DFT results

Q: What does r²SCAN+rVV10 give for the tantalum cobalt silicide TaCoSi (space group P-62m)?
A: The unit cell volume is 117.8 Å³, the number of formula units Z is 3 and the volume per atom is 13.09 Å³.

Task: estimate the DFT-r2SCAN result for Mg3HfPd12 intermetallic (space group P4/mmm).
Answer: volume of the conventional unit cell (16 atoms) 245.9 Å³ and volume per atom 15.37 Å³

Q: What does DFT-PBEsol give for BaCaSiS4 (space group Pnma)?
A: The unit cell volume (28 atoms) is 723.0 Å³.

Task: estimate the DFT-r2SCAN result for BaSrSF2 (space group I4mm).
Answer: cell volume V 212.8 Å³ and number of formula units Z 2

Task: estimate the DFT-r2SCAN result for the cesium magnesium phosphide CsMg4P3 (space group P4/mmm).
Answer: unit cell volume 202.1 Å³ and number of atoms in the cell 8

Task: estimate the DFT-r2SCAN result for the cobalt silicide CoSi2 (space group P4/mmm).
Answer: cell volume 37.44 Å³, number of formula units Z 1 and volume per atom 12.48 Å³

Q: What does DFT-PBEsol give for YRh2 intermetallic (space group Fd-3m)?
A: The cell volume V is 412.6 Å³, the number of formula units Z is 8 and the volume per atom is 17.19 Å³.

Task: estimate the DFT-PBEsol result for Y2Ga4ScAlN8 (space group Amm2).
Answer: cell volume V 416.5 Å³, number of formula units Z 2 and volume per atom 13.02 Å³